| crystal | symmetry | system | method | remark | result |
|---|---|---|---|---|---|
| Au$_{4}$Ni | I4/mmm, no. 139 | - | r²SCAN | - | computed band gap E$_{g}$ 0.00 eV |
| ZrO2 | Pca21 | Ta on Zr's site | r2SCAN with HSE06 band edges | - | (+/0) donor level above the valence band 4.64 eV; (+/0) donor level below the conduction band 0.85 eV; (0/-) acceptor level above the valence band 4.89 eV; (0/-) acceptor level below the conduction band 0.60 eV |
| Cs2CoAt4 | P21/m | - | r2SCAN+rVV10 | - | first-neighbor distance r(Co–At) 2.66 Å; first-neighbor distance r(Cs–At) 3.83 Å |
| RbDyS$_{2}$ | R$\bar{3}$m, no. 166 | $\mathrm{F_{S}}$ center | r2SCAN+rVV10 with HSE06 band edges | 4f levels left out | (+/0) donor level above the valence band 3.13 eV; (+/0) donor level below the conduction band 0.06 eV |